First-principles data

With HSE06 + spin-orbit coupling, we obtain for ZnInGaTe2Se2 (C2) an intrinsic Seebeck coefficient along the direction of highest electrical conductivity at 900 K of -168 uV/K, an intrinsic thermopower along the second most conductive direction at 900 K of -548 uV/K and a Seebeck coeff. (intrinsic, 3rd most conductive direction, 900 K) of -778 uV/K.
With r2SCAN, we obtain for orthorhombic SrDy2S4 (Pnma) a static k value of 16.0.
With r²SCAN+rVV10, we obtain for the InSb(110) [F-43m]/Th3Sb4(110) [I-43d] interface an interfacial work of separation of 1.06 J m⁻², a d_min (film–substrate) of 2.79 Å and an interface dipole Δ of 0.03 eV.
With r²SCAN with HSE06 band edges, we obtain for a N interstitial in monoclinic Ca4SiN4 (P2_1/c) (remark: further charges may be stable) a zero-phonon transition energy for electron capture by the q = 0 defect of 0.98 eV, a Franck–Condon relaxation energy on electron trapping by the 0 charge state of 0.67 eV, an average phonon energy ⟨ħω⟩ for electron trapping at a defect of charge 0 of 74 meV, a lower bound on the electron–phonon coupling strength (Huang–Rhys S) for electron capture at defect charge 0 of 9.1 and a classical electron capture barrier ΔE_b (initial charge 0) of 0.03 eV.
Calculations on orthorhombic Cu4Au3 (Immm) with r2SCAN yield an imaginary dielectric function ε_2 (interband only) at 3 eV of 6.6 and an imaginary dielectric function ε_2 (interband only) at 5 eV of 4.9.
Calculations on anticotunnite Mg2Si (at 300 kelvin) with r2SCAN yield a phonon frequency below which 50% of the heat is carried of 81 cm^-1 and a phonon frequency below which 90% of the heat is carried of 210 cm^-1.
Calculations on cubic Ta3Cr3N (Fd-3m) with r2SCAN yield an electric field gradient V_zz at Ta of -9.83 ×10²¹ V/m², a η_Q(Ta) of 0.73, a Ta quadrupolar coupling magnitude of 754 MHz, a highest Ta NQR frequency of 152 MHz, an electric field gradient V_zz at N of -0.51 ×10²¹ V/m² and a η_Q(N) of 0.00.
Calculations on Pd3Al (P4/mbm) with r2SCAN yield a compression modulus of 174 GPa.
With HSE06+BSE, we obtain for beta-HfMo2O8 (C2/c) (+2% biaxial strain in the (001) plane) a lowest direct exciton binding energy of 1.000 eV, a lowest bright exciton energy of 3.849 eV and a real part of the complex refractive index at 589 nm with excitonic effects of 2.289.
Calculations on PdPt5Ge3 (Amm2) with PET-OMat-S (machine-learned potential) yield a shear modulus (VRH average) of 25.42 GPa, an aggregate Young's modulus Y (VRH) of 72.67 GPa, a highest Γ-point phonon frequency of the simulation cell of 239.8 cm^-1, a ν (Hill average) of 0.429, a polycrystalline longitudinal sound velocity of 3.684 km s⁻¹ and a S-wave velocity of the polycrystalline material of 1.297 km s⁻¹.
With HSE06, we obtain for rhombohedral Nb2Cr3Mo (R-3m) ((0001)-plane biaxial strain: +0.5%) a min. optical phonon freq. at Γ (imag. as negative) of 163.8 cm^-1.
Calculations on monoclinic CoBr3 (C2/m) with r²SCAN+U+rVV10 yield an average volume per atom of 25.5 A^3/atom.